{"formula": "C15H22O2", "sg": "C2", "xc": "r²SCAN+rVV10", "energy above the convex hull [meV/atom]": 124, "crystal binding energy relative to isolated atoms [eV/atom]": 4.62, "theoretical density [g/cc]": 1.24}
{"formula": "VRhSn", "sg": "F-43m", "case": "on the lattice of TaRhSn", "xc": "PET-MAD-S 1.6+D3(BJ) (machine-learned potential)", "remark": "without LO-TO splitting", "highest-frequency Γ mode without LO–TO splitting [cm⁻¹]": 201}
{"formula": "Ti-Pd-Au-In compound TiPdAuIn", "sg": "F4̄3m", "xc": "r²SCAN", "plasma energy ħω_p [eV]": 4.33, "rms Fermi velocity ⟨v_F²⟩^(1/2) [×10⁵ m/s]": 4.73, "figure of merit ρ0λ [×10⁻¹⁶ Ω m²]": 12.8}
{"formula": "CdPSe₃/WTeSe bilayer", "xc": "r²SCAN+rVV10 with HSE06 band edges", "conduction band step from WTeSe to CdPSe₃ [eV]": 0.0331}
{"formula": "Hf₄C₃O", "sg": "Cmmm", "xc": "r²SCAN+rVV10", "theoretical density [g/cc]": 13.01, "E_hull (compound itself excluded from the hull) [meV/atom]": 21, "crystal binding energy relative to isolated atoms [eV/atom]": 8.18, "density of states at the Fermi level [per eV per atom]": 0.20}
{"formula": "Mg-Ru-Sn compound MgRuSn₄", "sg": "I4/mcm", "xc": "HSE06 + SOC", "intrinsic a-axis conductivity normalised by the relaxation time τ at 300 K [×10¹⁸ per Ω m s]": 61, "intrinsic a-axis conductivity normalised by the relaxation time τ at 600 K [×10¹⁸ per Ω m s]": 62, "intrinsic a-axis conductivity normalised by the relaxation time τ at 900 K [×10¹⁸ per Ω m s]": 64, "intrinsic σ/τ along c at 300 K [×10¹⁸ per Ω m s]": 290, "intrinsic σ/τ along c at 600 K [×10¹⁸ per Ω m s]": 330, "intrinsic σ/τ along c at 900 K [×10¹⁸ per Ω m s]": 360}
{"formula": "C12H14N2O", "sg": "P21", "xc": "r²SCAN+rVV10", "mean net atomic charge of C from Bader analysis [e]": 0.21, "mean net atomic charge of H from Bader analysis [e]": 0.10, "mean net atomic charge of O from Bader analysis [e]": -1.21, "mean net atomic charge of N from Bader analysis [e]": -1.32}
{"formula": "CaCd2As2", "sg": "P-3m1", "case": "holes", "xc": "r²SCAN + SOC", "remark": "The undoped crystal's own electrons and holes change the coefficient by 10 μV/K or more up to 10¹⁸ per cm³ at 900 K, and the second set's often at heavier doping and lower temperature too. Those values hang on the gap, and on giving electrons and holes the same relaxation time. r2SCAN usually makes a gap too narrow. HSE06 gives these bands a gap of 0.87 eV", "Seebeck coefficient at 900 K and a carrier concentration of 1e+18 cm⁻³ [uV/K]": 360, "Seebeck coefficient at 900 K and a carrier concentration of 1e+19 cm⁻³ [uV/K]": 420, "Seebeck coefficient at 900 K and a carrier concentration of 1e+20 cm⁻³ [uV/K]": 239, "Seebeck coefficient at 900 K and a carrier concentration of 1e+21 cm⁻³ [uV/K]": 97}
{"formula": "BaAgSF", "sg": "P4/nmm", "case": "antisite F on the S sublattice (F_S), at the defect's most favorable μ limit", "xc": "r²SCAN with HSE06 band edges", "remark": "further charges may be stable", "defect formation energy of the 0 charge state for EF at the valence band edge [eV]": 1.96, "defect formation energy of the -1 charge state for EF at the valence band edge [eV]": 3.32}
{"formula": "Cu-Zn compound Cu₃Zn₂", "sg": "Fdd2", "xc": "r²SCAN", "ε1 at 633 nm": -12, "imaginary permittivity ε″ at 633 nm": 15}
{"formula": "Fr2O", "sg": "R-3m", "xc": "HSE06", "theoretical band-gap energy [eV]": 1.67}
{"formula": "C₁₅H₁₂BrClN₂O₃", "sg": "Cc", "xc": "r²SCAN+rVV10", "electron mass parallel to the b-axis [m₀]": 0.96, "CB effective mass me* at 2° from the a* direction [m₀]": 2.2}